* Cr2MnGa (Imm2): r2SCAN density of states at the Fermi energy 0.48 per eV per atom